Computed values

ordered InAs0.2Sb0.8 in I-4 was studied in MACE-MPA-0+D3(BJ) (machine-learned potential), where its cell volume (20 atoms) equals 669.5 Å³. Co2AgAl in Fmmm was studied in r2SCAN, where its cell volume equals 214.4 Å³ and its number of atoms in the cell equals 16. Within PET-OMat-S (machine-learned potential), HfTa2NbN4 in P3m1 is found to have a unit cell volume of 87.93 Å³ and a number of atoms in the cell of 8. Ni8CuAu2 in C2/m was studied in EAM (force field), where its unit-cell volume (22 atoms) equals 264.2 Å³. Within optB88-vdW, SrRuAs in P4/nmm is found to have a conventional cell volume (6 atoms) of 151.5 Å³. Pb5Bi4Sn2Te13 in P-1 was studied in r2SCAN, where its unit cell volume equals 865.2 Å³ and its number of formula units Z equals 1. CsInI2 in P-3m1 was studied in PBE, where its unit cell volume (Z = 1) equals 206.9 Å³ and its volume per atom equals 51.71 Å³. Within r2SCAN+D3(BJ), Hf2Sn3Se10 in C2/m is found to have a unit cell volume (Z = 2) of 784.9 Å³.